First-principles data

CoPtO3 (Cmmm) by PBEsol -> magnetic moment 1.78 μB/formula unit
MnCo2Pd (P3m1) by PBEsol (remark: another spin order may be lower) -> magnetic moment 7.12 μB/formula unit
Zn2TeS (I-42d) by HSE06 -> magnetic moment 0.00 μB/formula unit
Ca3Cu3(AsO4)4 (C2) by r2SCAN -> magnetic moment 1.00 μB/formula unit
Mg2HfZr2 (I4/mmm) by r2SCAN -> magnetic moment 0.00 μB/formula unit
Li4FeO5 (I4/m) by r²SCAN+U -> magnetic moment 2.0 μB/formula unit
NbCo4Be2Si2 (P4/mmm) by r2SCAN -> magnetic moment 0.00 μB/formula unit
Li3Pr2Mg5Bi6 (R3m) by r2SCAN (remark: 4f moments left out) -> magnetic moment 0.00 μB/formula unit
LiPt2NbS6 (P3m1) by r²SCAN+rVV10 -> magnetic moment 0.00 μB/formula unit
Cs2VGe3O9 (P63/m) by PBE+U -> magnetic moment 0.00 μB/formula unit
YSbSe3 (R3m) by rev-vdW-DF2 -> magnetic moment 0.00 μB/formula unit
V64AgAl31C32 (P-6m2) by r2SCAN -> magnetic moment 0.00 μB/formula unit
SrCa2SnTe4 (Fmm2) by r2SCAN -> magnetic moment 0.00 μB/formula unit
Sn3Br2Cl4 (Pnma) by optB86b-vdW -> magnetic moment 0.00 μB/formula unit
PdIn24As7Se24 (P1) by r²SCAN+rVV10 (remark: the magnetic order is undecided) -> magnetic moment 1.00 μB/formula unit
Ca3PtN4 (Immm) by r²SCAN+rVV10 -> magnetic moment 0.00 μB/formula unit
BiGa32Al15O72 (P3) by r2SCAN -> magnetic moment 0.00 μB/formula unit
Cs3La3UTe8 (R-3m) by r²SCAN+rVV10 -> magnetic moment 2.00 μB/formula unit
Hf2FeN (P63/mmc) by rVV10 (remark: another spin order may be lower) -> magnetic moment 0.86 μB/formula unit
CdAsP (I212121) by r2SCAN -> magnetic moment 0.00 μB/formula unit
Rb2CdO2 (Pbcn) by HSE06 -> magnetic moment 0.00 μB/formula unit
Tl3CoMnO8 (P21/m) by r2SCAN -> magnetic moment 0.14 μB/formula unit
Ca4Zn2Te3 (P-3m1) by vdW-DF-cx -> magnetic moment 0.00 μB/formula unit
Ir3Si5 (P-4n2) by PBEsol -> magnetic moment 0.00 μB/formula unit
W5Mo (Cmmm) by r²SCAN+rVV10 -> magnetic moment 0.00 μB/formula unit
Nb3VPt4Si4 (Pm) by PBEsol (remark: another spin order may be lower) -> magnetic moment 0.67 μB/formula unit
RbLuCdF6 (P-6) by r2SCAN -> magnetic moment 0.00 μB/formula unit
Rb2Cu(H2P2O7)2·2H2O (P-1) by r²SCAN+U -> magnetic moment 1.00 μB/formula unit
Tb2MgPt2 (P4/mbm) by r2SCAN (remark: 4f moments left out) -> magnetic moment 0.00 μB/formula unit
BiCuO2 (R-3m) by HSE06 -> magnetic moment 0.00 μB/formula unit
Ti7In2Ga2B8 (P-6m2) by r2SCAN -> magnetic moment 0.00 μB/formula unit
CrFe5Al2 (I4/mmm) by r2SCAN -> magnetic moment 9.66 μB/formula unit